Computed values

Calculations on C9H12N2O [P21, No. 4] with r2SCAN+rVV10 yield a formation energy per atom of -0.20 eV per atom.
With DFT (r2SCAN), we obtain for Sc6Zn2In [Immm] a total magnetic moment per atom of 0.00 μB per atom.
Calculations on Ge1 Ni1 O4 Zn1 [P4122, No. 91] with r2SCAN+U yield a ρ of 6.06 g/cm³ and a ΔE vs. competing phases of -27 meV/atom.
Calculations on orthorhombic LiCuVO4 with r2SCAN+U yield a hull distance of 1 meV/atom and a ρ of 4.33 g/cm³.
Calculations on MgAg2PbS4 [P-42m] with PET-OMAD-S (machine-learned potential) yield a lowest optical phonon frequency at Γ (imaginary shown as negative) of 40.68 cm^-1.
With r2SCAN with spin–orbit coupling, we obtain for holes in As1 Nb1 Si1 [P4/nmm, No. 129] (remark: The undoped crystal's own electrons and holes change the coefficient by 10 μV/K or more up to 10²¹ per cm³ at 300 K, up to 10²¹ at 600 K and up to 10²¹ at 900 K, and the second set's often at heavier doping and lower temperature too. Those values, of which some even have their sign reversed, hang on the overlap, and on giving electrons and holes the same relaxation time. r2SCAN can close a real gap. HSE06 gives these bands no gap) a Seebeck coefficient α for a doping density of 1e+18/cm³ at 600 K of -6 uV/K, a Seebeck coefficient α for a doping density of 1e+19/cm³ at 600 K of -5 uV/K, a Seebeck coefficient α for a doping density of 1e+20/cm³ at 600 K of -2 uV/K and a Seebeck coefficient α for a doping density of 1e+21/cm³ at 600 K of 18 uV/K.
With HSEsol, we obtain for ordered Mg0.5Cd0.5O [Pna21, No. 33] a calculated band-gap energy of 2.86 eV.
With r2SCAN+U, we obtain for Ca1 O4 Ti2 [Cmcm, No. 63] an RMS atomic displacement (O, a axis, 298 K) of 0.070 angstrom, a √⟨u_b²⟩ of O at 298 K of 0.071 angstrom and an rms displacement of O along c at 298 K of 0.072 angstrom.
Calculations on I3 La4 Pb2 [P-3m1, No. 164] with isotropic Eliashberg theory in PBEsol yield a superconducting Tc within the isotropic approximation to Eliashberg theory of 0.0 K.
With DFT (r2SCAN), we obtain for O3 Ti1 Zn1 [R32, No. 155] an energy per atom referenced to the R-3-ordered phase with 25% unlike pairs of 47.78 meV/atom.
With r2SCAN+rVV10, we obtain for CsKNa2Se2 [P4mm] an average QTAIM charge of Cs of 0.71 e, an average QTAIM charge of K of 0.81 e, an average QTAIM charge of Na of 0.81 e and an average QTAIM charge of Se of -1.57 e.
With r2SCAN shifted to the HSE06 gap, we obtain for Cd1 Ge1 Li2 S4 [Pmn21, No. 31] a lowest photon energy with direct absorption coefficient α_dir ≥ 1 μm⁻¹ of 3.55 eV, a calculated absorption onset energy minus bandgap of 0.09 eV, a lowest photon energy with direct absorption coefficient α_dir ≥ 10 μm⁻¹ of 4.20 eV, an absorption coefficient at 589 nm from direct transitions of 0.00 per μm and a η_max of an ideal 0.5 μm thick solar cell (direct transitions only) of 1.1 %.
With DFT (r2SCAN), we obtain for Ni1 Sc2 Zn1 [P4/mmm, No. 123] an unscreened intraband plasma energy of 4.97 eV, a smallest eigenvalue of the unscreened plasma frequency tensor of 4.40 eV, a lowest bulk plasmon energy of 13.48 eV, an absorptance averaged over the solar spectrum in the opaque limit of 43 %, a light transmittance τv of a 10 nm layer of 43 % and a spectral width of the hyperbolic regime of 0.00 eV.
Calculations on C1 N2 Ta3 [Amm2, No. 38] with PET-OMat-S (machine-learned potential) yield a lowest optical phonon frequency at Γ (imaginary shown as negative) of 145.3 cm^-1.
Calculations on SrZn2N2 [P-3m1] with DFT (r2SCAN) yield a number of electrons in occupied 3d states per Zn atom of 10, a VBM-referenced center of mass of the occupied Zn 3d partial DOS of -6.36 eV, a number of electrons in occupied 2p states per N atom of 4.8 and a VBM-referenced center of mass of the occupied N 2p partial DOS of -2.41 eV.
Calculations on O1 Sr1 [P63/mmc, No. 194] with DFT (r2SCAN) yield an rms vibrational amplitude of strontium along a single axis at T = 298 K of 0.077 angstrom and an rms vibrational amplitude of oxygen along a single axis at T = 298 K of 0.088 angstrom.